DFT results

According to r²SCAN, monoclinic calcium manganese nitride Ca9Mn2N8 in Cm has an E_hull of 84 meV atom⁻¹, a cohesive energy Ec of 4.29 eV atom⁻¹ and a calculated density of 3.01 g cm⁻³. According to r²SCAN, hexagonal zirconium niobium aluminum boride ZrNb2AlB8 in P6/mmm has a product of resistivity and electron mean free path along the least favourable axis of 17.5 ×10⁻¹⁶ Ω m². According to r²SCAN, hexagonal scandium gold carbide Sc2AuC in P63/mmc has an unscreened free-electron (Drude) plasma energy of 2.95 eV, a lowest of the three principal unscreened plasma energies of 1.64 eV, a lowest volume plasmon energy Ep of 1.24 eV, a width of the transparent region above the plasmon frequency of 0.00 eV, an absorptance averaged over the solar spectrum in the opaque limit of 51 % and a visible light transmission (VLT) through a 10 nm film of 18 %. At the r²SCAN level, monoclinic barium protactinium plutonium oxide Ba4PaPu3O12 in C2/m shows a N(EF) with SOC of 0.24 per eV per atom. At the r2SCAN+U level, Sr2Mn3(HPO4)2(PO4)2 in P21/c (at 300 K) shows a frequency below which phonons contribute 50% of κL in 100 nm grains of 50 cm-1 and a frequency below which phonons contribute 90% of κL in 100 nm grains of 248 cm-1. At the r²SCAN level, tetragonal CuAcOS in P4/nmm shows an electron effective mass m* of 0.48 m_0. According to optB88-vdW, ZrMoS4 in R3m has a DOS within ~0.2 eV of EF of 0.330 states/eV per atom. According to r²SCAN, tetragonal intermetallic La2CoAgIn in P4/mmm has a calculated band-gap energy of 0.00 eV. According to PBEsol+D3(BJ), BaSrHgSb2 in Cmc21 has a Voigt–Reuss–Hill shear modulus of 22.65 GPa, a Hill Young's modulus EH of 58.25 GPa, a Hill-averaged Poisson ratio of 0.286, a polycrystalline longitudinal elastic wave velocity vl of 3.265 km/s, a transverse acoustic velocity vT in polycrystalline form of 1.787 km/s and a θD from elastic constants of 188.2 K. According to r²SCAN, triclinic K4O2F6 in P-1 has a ΔE(VB1–VB2) of 0.00 eV. At the HSE06 level, the (001) surface of Hf5CN4 in I4/mmm (11.3 Å film) shows an electron work function of 1.78 eV. According to r2SCAN+rVV10 shifted to the HSE06 gap, orthorhombic TaOF3 (tantalum oxytrifluoride) in Cmcm has a direct absorption edge (α = 1 μm⁻¹) of 4.85 eV, a calculated absorption onset energy minus bandgap of 0.00 eV, a linear absorption coefficient (direct transitions, 589 nm) of 0.00 per μm and an ideal PCE at 0.5 μm absorber thickness (direct transitions only) of 0.0 %. At the r2SCAN+rVV10 level, orthorhombic Cs2S5 (dicesium pentasulfide) in P212121 shows a ΔE(VB1–VB2) of 0.00 eV. At the r2SCAN+rVV10 level, C12H10N10Zn in P-1 shows a Zn 3d orbital occupancy per atom of 9.9, a Zn 3d-band center vs. VBM (occupied states) of -5.16 eV, a C 2p orbital occupancy per atom of 2.8, a C 2p-band center vs. VBM (occupied states) of -5.31 eV, a N 2p orbital occupancy per atom of 3.3 and a N 2p-band center vs. VBM (occupied states) of -4.67 eV. According to rev-vdW-DF2, trigonal Pt2SnSSe5 in P3m1 (-3.6% biaxial strain parallel to (0001), zero out-of-plane strain) has a DOS within ~0.2 eV of EF of 0.122 states/eV per atom, an energy relative to the unstrained structure of 37.64 meV atom⁻¹ and an average in-plane stress (σxx + σyy)/2 (tensile > 0) of -8.138 GPa. At the HSE06 level, Al on Zn's site next to Al on Zn's site in wurtzite ZnO in P63mc (remark: shallow levels aren't counted) shows an only stable defect charge of 2 e.